| crystal | symmetry | theory | remark | result | measured |
|---|---|---|---|---|---|
| Ba₄InReO₈ | Cmmm | r2SCAN meta-GGA | - | density 7.08 g cm⁻³ | - |
| amorphous Sn-Ga-Zn-Si-O (cation ratio Sn:Ga:Zn:Si = 34:28:26:12) | - | r2SCAN+rVV10 | a learned potential made the glass | density 5.44 g cm⁻³ | - |
| ZrNiGe | Pnma | r2SCAN meta-GGA | - | density 7.93 g cm⁻³; decomposition energy ΔEd (compound minus competing phases) 33 meV per atom; E_coh 5.56 eV per atom; N(EF) 0.17 per eV per atom | - |
| calcite lutetium borate | R-3c | r2SCAN meta-GGA | - | density 6.89 g cm⁻³; decomposition energy ΔEd (compound minus competing phases) 13 meV per atom; E_coh 7.13 eV per atom | LuBO3 (phase not stated): density 6.9 g/cm³ |
| ZnInF₃ | Cmcm | r2SCAN+rVV10 | - | density 5.44 g cm⁻³ | - |
| EuPt₂As₂ | P4/nmm | r2SCAN meta-GGA | - | density 11.8 g cm⁻³ | - |
| amorphous Sn-Ge-Zn-O (cation ratio Sn:Ge:Zn = 80:14:6) | - | r2SCAN+rVV10 | a learned potential made the glass | density 6.14 g cm⁻³ | - |
| vanadium diselenide | C2/m | r2SCAN+rVV10 | - | density 5.50 g cm⁻³ | - |
| Ag₄NiTe₄ | P-3m1 | r2SCAN+rVV10 | - | density 7.25 g cm⁻³; decomposition energy ΔEd (compound minus competing phases) 154 meV per atom; E_coh 3.05 eV per atom; N(EF) 0.51 per eV per atom | - |
| Cs₄AuI₃ | P4/mmm | r2SCAN+rVV10 | - | density 5.14 g cm⁻³; decomposition energy ΔEd (compound minus competing phases) 16 meV per atom; E_coh 2.81 eV per atom | - |
| Te₂Se | P6₃mc | r2SCAN+rVV10 | - | density 6.05 g cm⁻³; decomposition energy ΔEd (compound minus competing phases) 54 meV per atom; E_coh 2.51 eV per atom | - |
| Co₃Ir | P-1 | r2SCAN meta-GGA | - | density 13.01 g cm⁻³; E_coh 5.29 eV per atom; N(EF) 0.87 per eV per atom | - |
| Sc₅P₃ | P6₃/mcm | r2SCAN meta-GGA | - | density 3.67 g cm⁻³; decomposition energy ΔEd (compound minus competing phases) 18 meV per atom; E_coh 5.10 eV per atom; N(EF) 0.65 per eV per atom | - |
| MnReIr₁₀ | C2/m | r2SCAN meta-GGA | - | density 21.16 g cm⁻³; average nearest-neighbor distance 2.687 Å; cell parameter a 7.677 Å; b 7.692 Å; cell length c 6.061 Å; β (conventional cell) 108.5 ° | - |
| Mg₂ZnTe₃ | Cc | optB86b-vdW | - | density 4.28 g cm⁻³; decomposition energy ΔEd (compound minus competing phases) 12 meV per atom | - |
| VWReB₆ | R-3m | r2SCAN+rVV10 | - | density 10.38 g cm⁻³; decomposition energy ΔEd (compound minus competing phases) 18 meV per atom; E_coh 7.09 eV per atom; N(EF) 0.29 per eV per atom | - |